Simulation summary

Compound	Symmetry	Functional	Result
silica	No. 12	r²SCAN	unit cell volume (132 atoms) 2177 Å³
LaY2LuO6	No. 156	WC	cell volume V 138.4 Å³; number of atoms in the cell 10; volume per atom 13.84 Å³
SnSi3CGe3	Amm2	r²SCAN	conventional cell volume 316.7 Å³; number of atoms in the cell 16; volume per atom 19.80 Å³
CeNi4Cd	No. 216	r²SCAN	cell volume V (Z = 4) 343.9 Å³
2H-indium arsenide	-	DFT-LDA	unit cell volume 109.0 Å³; number of formula units Z 2
SrMg9Au2	I41/amd	r²SCAN	conventional cell volume 1092 Å³; number of formula units Z 4
Ta5Mo2	C2/m	EAM (force field)	cell volume V (Z = 2) 241.9 Å³
YPd2Al	No. 194	GGA-PBEsol	conventional cell volume (8 atoms) 146.1 Å³
BiTaO4	Pbcn	r²SCAN	cell volume (Z = 4) 341.3 Å³; volume per atom 14.22 Å³
YAgAl2	R-3m	r²SCAN	volume of the unit cell (hexagonal axes, 36 atoms) 701.6 Å³
Ge2CSi7	No. 8	r²SCAN	unit cell volume 364.8 Å³; number of atoms in the cell 20
Cd3Pb3Se2Te4	No. 8	MACE-MPA-0 (machine-learned potential)	unit cell volume 868.0 Å³; number of atoms in the cell 24; volume per atom 36.17 Å³
cubic antiperovskite Ba3NBi	-	GGA-PBEsol	cell volume V (Z = 1) 163.5 Å³; volume per atom 32.69 Å³
In4PAsBiSb	No. 6	PBEsol+D3	cell volume 249.5 Å³; number of formula units Z 1
Mo3S4Te2	No. 156	rev-vdW-DF2	conventional cell volume (Z = 1) 186.5 Å³
Co6Rh	No. 148	r²SCAN	volume of the unit cell (hexagonal axes) 240.2 Å³; number of formula units Z 3